First-principles data

Task: estimate the r2SCAN meta-GGA result for the Nb$_3$Ga/SiGe(110) interface.
Answer: interfacial energy σ 0.30 J/m^2

Task: estimate the r2SCAN meta-GGA result for Ta2Si on Si(111).
Answer: interfacial energy σ 1.48 J/m^2

Q: What does r2SCAN meta-GGA give for MoNi3 on β-Ga2O3(001)?
A: The interfacial energy σ is 2.20 J/m^2.

Q: What does r2SCAN meta-GGA give for LaIr5 on c-BN(001)?
A: The interfacial energy σ is 3.57 J/m^2.

Q: What does r2SCAN meta-GGA give for the VPt/c-BN(001) interface?
A: The interfacial energy σ is 3.17 J/m^2.

Q: What does r2SCAN meta-GGA give for the Cu/ZnO(10$\bar{1}$0) interface?
A: The interfacial energy σ is 1.59 J/m^2.

Task: estimate the r2SCAN meta-GGA result for the Hf$_3$Rh$_5$/AlN(0001) interface.
Answer: interfacial energy σ 2.25 J/m^2

Q: What does r2SCAN meta-GGA give for the Sc$_5$Si$_3$/GaP(110) interface?
A: The interfacial energy σ is -0.63 J/m^2.

Q: What does r2SCAN meta-GGA give for the Zr$_2$Si/AlAs(110) interface?
A: The interfacial energy σ is 1.04 J/m^2.

Q: What does r2SCAN meta-GGA give for the ScSe/Si(111) interface?
A: The interfacial energy σ is 0.43 J/m^2.

Q: What does r2SCAN meta-GGA give for the ZrB$_2$/InGaP$_2$(110) interface?
A: The interfacial energy σ is 1.29 J/m^2.

Task: estimate the r2SCAN meta-GGA result for the Ti$_2$AlC/Ge(111) interface.
Answer: interfacial energy σ -0.24 J/m^2

Task: estimate the r2SCAN meta-GGA result for the ZrOs/GaAs(001) interface.
Answer: interfacial energy σ 0.70 J/m^2

Task: estimate the r2SCAN meta-GGA result for the Zr$_5$Ge$_3$/Ge(001) interface.
Answer: interfacial energy σ 0.550 J/m^2

Q: What does r2SCAN meta-GGA give for Sm on CdTe(001)?
A: The interfacial energy σ is -2.06 J/m^2.

Q: What does r2SCAN meta-GGA give for the CaSi$_2$/AlGaN$_2$(0001) interface?
A: The interfacial energy σ is 0.85 J/m^2.

Q: What does r2SCAN meta-GGA give for NbO on AlN(000-1)?
A: The interfacial energy σ is 0.12 J/m^2.

Task: estimate the r2SCAN meta-GGA result for the ScGa$_2$/GaN(000$\bar{1}$) interface.
Answer: interfacial energy σ 0.57 J/m^2

Task: estimate the r2SCAN meta-GGA result for the Sc$_3$Si$_5$/CdTe(001) interface.
Answer: interfacial energy σ -0.291 J/m^2

Task: estimate the r2SCAN meta-GGA result for the Os/ZnSe(001) interface.
Answer: interfacial energy σ 2.36 J/m^2

Q: What does r2SCAN meta-GGA give for Cr on N-terminated diamond(110)?
A: The interfacial energy σ is 3.73 J/m^2.

Task: estimate the r2SCAN meta-GGA result for the In/F-terminated diamond(001) interface.
Answer: interfacial energy σ -3.88 J/m^2

Task: estimate the r2SCAN meta-GGA result for the Sn/AlGaSb$_2$(110) interface.
Answer: interfacial energy σ 0.30 J/m^2

Task: estimate the r2SCAN meta-GGA result for the La/BAs(110) interface.
Answer: interfacial energy σ -2.73 J/m^2

Q: What does r2SCAN meta-GGA give for the CoSi$_2$/Si(110) interface, with As segregation?
A: The interfacial energy σ is 1.03 J/m^2.

Q: What does r2SCAN meta-GGA give for the Y$_5$Si$_3$/Si(111) interface, with Te segregation?
A: The interfacial energy σ is -0.21 J/m^2.

Task: estimate the r2SCAN meta-GGA result for the CoAl/ZnO(10$\bar{1}$0) interface.
Answer: interfacial energy σ -0.57 J/m^2

Task: estimate the r2SCAN meta-GGA result for the C$_{49}$-TiSi$_2$/SiGe(001) interface.
Answer: interfacial energy σ 1.55 J/m^2

Q: What does r2SCAN meta-GGA give for MoB on c-BN(110)?
A: The interfacial energy σ is 4.10 J/m^2.

Task: estimate the r2SCAN meta-GGA result for the PdPb$_2$/Si(111) interface.
Answer: interfacial energy σ 0.47 J/m^2

Q: What does r2SCAN meta-GGA give for the Nb$_3$Ir/InAlAs$_2$(001) interface?
A: The interfacial energy σ is 0.86 J/m^2.

Task: estimate the r2SCAN meta-GGA result for the TiGe$_2$/ZnS(001) interface.
Answer: interfacial energy σ 0.597 J/m^2